Calculated properties

Task: estimate the r2SCAN+rVV10 result for Cs2Pd2Sb (R-3m).
Answer: cell volume (hexagonal axes, 15 atoms) 622.2 Å³

Task: estimate the DFT-r2SCAN result for Au3BaSr5 (P2/m).
Answer: conventional cell volume (Z = 2) 771.7 Å³ and volume per atom 42.87 Å³

Q: What does DFT-r2SCAN give for SiO2 (Fdd2)?
A: The volume of the unit cell is 1683 Å³, the number of formula units Z is 48 and the volume per atom is 11.69 Å³.

Q: What does DFT-HSE06 give for GaLi2 (Cmcm)?
A: The unit cell volume is 184.5 Å³, the number of formula units Z is 4 and the volume per atom is 15.37 Å³.

Task: estimate the DFT-PBEsol result for AuCu2Zn (I-4m2).
Answer: unit cell volume (8 atoms) 106.5 Å³

Q: What does DFT-r2SCAN give for C3Mo2PTi2 (P6_3/mmc)?
A: The volume of the unit cell is 179.2 Å³ and the number of formula units Z is 2.

Q: What does DFT-r2SCAN give for Br6CsKPb2 (Amm2)?
A: The unit-cell volume is 736.9 Å³, the number of formula units Z is 2 and the volume per atom is 36.85 Å³.

Q: What does DFT-r2SCAN give for Al2AsIn2P3 (P-4m2)?
A: The cell volume V (8 atoms) is 188.7 Å³.

Q: What does DFT-PBE give for Mn3Fe (P-3m1)?
A: The volume of the unit cell is 44.32 Å³ and the number of atoms in the cell is 4.

Q: What does WC give for half-Heusler MgPtSb (F-43m)?
A: The unit-cell volume (12 atoms) is 252.1 Å³.

Task: estimate the MACE-MPA-0+D3(BJ) (machine-learned potential) result for Se (elemental selenium) (C2).
Answer: unit cell volume 172.3 Å³ and number of atoms in the cell 6

Task: estimate the DFT-r2SCAN result for BaCd3S4 (P2/c).
Answer: unit cell volume 450.2 Å³ and number of atoms in the cell 16

Task: estimate the DFT-PBEsol result for AlLaSn2 (P-3m1).
Answer: unit cell volume (Z = 2) 218.3 Å³

Task: estimate the DFT-PBEsol result for A15 GaNb3 (Pm-3n).
Answer: unit-cell volume 134.2 Å³, number of atoms in the cell 8 and volume per atom 16.77 Å³

Task: estimate the DFT (LDA) result for MoNb (Pm-3m).
Answer: unit cell volume (Z = 1) 31.80 Å³ and volume per atom 15.90 Å³

Task: estimate the r2SCAN+rVV10 result for La2NTe (Cccm).
Answer: unit-cell volume (Z = 4) 453.6 Å³ and volume per atom 28.35 Å³

Q: What does MACE-MPA-0+D3(BJ) (machine-learned potential) give for GeO8Pb2Si (I-4)?
A: The cell volume is 268.8 Å³ and the number of formula units Z is 2.

Q: What does DFT-PBEsol give for Fe5MnNi6 (Immm)?
A: The unit cell volume (Z = 2) is 259.2 Å³.

Task: estimate the r2SCAN+rVV10 result for Ga2Ge3S3Te3 (R3m).
Answer: unit cell volume (hexagonal axes, 33 atoms) 769.5 Å³

Q: What does r2SCAN+rVV10 give for Ba2K6SrTe6 (R-3)?
A: The volume of the unit cell (hexagonal axes) is 1889 Å³ and the number of formula units Z is 3.

Q: What does DFT-PBEsol give for CeGa6Ir2La (Amm2)?
A: The cell volume is 380.2 Å³ and the number of atoms in the cell is 20.

Task: estimate the PET-OMAD-S (machine-learned potential) result for AlN6Sc5 (R32).
Answer: volume of the conventional unit cell (hexagonal axes, 36 atoms) 453.8 Å³ and volume per atom 12.61 Å³

Q: What does SevenNet-l3i5+D3(BJ) (machine-learned potential) give for ZnSiN2 (R3m)?
A: The unit cell volume (hexagonal axes) is 125.7 Å³ and the number of atoms in the cell is 12.

Task: estimate the PET-OMat-S (machine-learned potential) result for cubic perovskite barium zirconium oxide.
Answer: unit-cell volume 75.95 Å³ and number of formula units Z 1

Task: estimate the r2SCAN+D4 result for Br7NbTa2 (I4/mmm).
Answer: unit-cell volume 1159 Å³ and number of atoms in the cell 40

Q: What does DFT-r2SCAN give for Be3HgZn3Se7 (R3m)?
A: The cell volume (hexagonal axes, Z = 3) is 889.5 Å³.

Task: estimate the r2SCAN+rVV10 result for K5As4 (I41/a).
Answer: unit cell volume 1198 Å³, number of formula units Z 4 and volume per atom 33.28 Å³

Q: What does DFT-r2SCAN give for Cs2HfCl6 (caesium hafnium chloride) (P6_3mc)?
A: The unit cell volume (18 atoms) is 569.2 Å³.

Task: estimate the DFT-PBEsol result for AgBiBr2Cl4Fr2 (I4/mmm).
Answer: cell volume V 645.3 Å³ and number of atoms in the cell 20

Task: estimate the revPBE0 result for Al2KNaPo3Te (C2).
Answer: cell volume V (16 atoms) 543.0 Å³

Q: What does r2SCAN+rVV10 give for ZrTe5 (zirconium pentatelluride) (Cmcm)?
A: The volume of the unit cell (24 atoms) is 813.6 Å³.

Q: What does DFT-HSE06 give for Zn2ZrTi3O10 (Cm)?
A: The volume of the conventional unit cell is 381.4 Å³, the number of atoms in the cell is 32 and the volume per atom is 11.92 Å³.